DFT results

[PBEsol] tetragonal GaGePt2Y (space group P4/nmm), (100) surface, 8.3 Å thick layer: theoretical band-gap energy = 0.00 eV
[HSE06] orthorhombic Ba4P3 (space group Pbam): theoretical band-gap energy = 1.36 eV
[HSE06] orthorhombic SeSi (space group Imma): theoretical band-gap energy = 0.72 eV
[r2SCAN+rVV10] trigonal FNa2S2V (space group P-3m1): theoretical band-gap energy = 0.24 eV
[HSE06] triclinic CoMgO24P6Sn2V3 (space group P1): theoretical band-gap energy = 1.74 eV
[HSE06] triclinic Fr4O7PdSi2 (space group P-1): theoretical band-gap energy = 3.92 eV
[r2SCAN] LaRhIn (space group P-62m), no spin: theoretical band-gap energy = 0.00 eV
[HSE06] monoclinic AsGa3InN3 (space group Cm), (010) surface, 3.5 Å thick layer: theoretical band-gap energy = 2.94 eV
[PBEsol] rhombohedral Co3NiPd (space group R3m), (11-20) surface, 6.4 Å thick layer: theoretical band-gap energy = 0.00 eV
[HSE06] monoclinic CoO12S3Ti (space group Cc): theoretical band-gap energy = 3.00 eV
[MN15] anhydrite (CaO4S): theoretical band-gap energy = 9.83 eV
[PBEsol] L10 PtV: theoretical band-gap energy = 0.00 eV
[DD-RSH-CAM with spin-orbit coupling] tetragonal AlCaO4Y (space group I4mm): theoretical band-gap energy = 6.59 eV
[HSE06] monoclinic Al2O3 (space group C2/c): theoretical band-gap energy = 6.30 eV [measured: Al2O3 (hR10, R-3c): band gap 8.7 eV (ceramic, >99% purity)]
[GW (G0W0 from r2SCAN)] monoclinic Bi3GaS3Te3 (space group Pm): theoretical band-gap energy = 1.09 eV
[r2SCAN+rVV10] InAl2P3 (space group I-4m2), at 4 GPa: theoretical band-gap energy = 1.75 eV
[SG4] rhombohedral As2Au3KNa2 (space group R-3m): theoretical band-gap energy = 0.00 eV
[HSE06] tetragonal N2OSr3Zn (space group P4/mmm): theoretical band-gap energy = 1.80 eV
[r2SCAN+rVV10] BaGeSe2 (space group Cc): theoretical band-gap energy = 1.93 eV
[PBE0] inverse spinel Fe2NiO4 (space group Imma): theoretical band-gap energy = 3.35 eV
[HSE06] tetragonal As3MnPt4Y2 (space group P-4m2): theoretical band-gap energy = 0.00 eV
[HSE06] C10H8Br2Cl2CuN2 (space group P21/c): theoretical band-gap energy = 3.43 eV
[HSE06] cubic CaO6RhSr2 (space group Fm-3m): theoretical band-gap energy = 0.91 eV
[r2SCANh] KNOF2 (space group Pnma): theoretical band-gap energy = 4.78 eV